Task: estimate the r2SCAN+rVV10 result for a self-trapped hole polaron in In2 Se4 Sr1 (space group Fddd, No. 70) (remark: no self-trapped carrier was found).
Answer: energy gain of the trapped state over the delocalized state 0.00 eV

Task: estimate the r2SCAN+rVV10 result for spinel Ho₂MgSe₄.
Answer: constant-volume specific heat (Cv, 298 K) 0.249 J g⁻¹ K⁻¹